| crystal | symmetry | functional | nearest neighbours (Fe–S) [Å] | nearest neighbours (Cu–S) [Å] | nearest neighbours (Ge–S) [Å] |
|---|---|---|---|---|---|
| Fe2Cu13Ge2S16 | P-43m, cubic | r2SCAN | 2.23 | 2.25 | 2.25 |